Calculated properties

Crystal  Theory  Interface energy E<sub>int</sub> [J/m2]
PdGa on Ge(001)  r²SCAN  0.86
Ge(110)–NbAl<sub>3</sub> interface  r²SCAN  1.34
GaN(000-1)–ZrIr<sub>3</sub> interface  r²SCAN  1.40
c-BN(001)–NiGe interface  r²SCAN  4.47
GaAs(100)–TiS interface  r²SCAN  0.81